{"compound": "triclinic MnCr2Se4", "space_group": "P-1", "method": "DFT-HSE06", "remark": "doubtful", "unit cell volume (Z = 1) [Å³]": 144.5}
{"compound": "triclinic Au7In3", "space_group": "P-1", "method": "DFT-r2SCAN", "unit cell volume [Å³]": 197.8, "number of atoms in the cell": 10}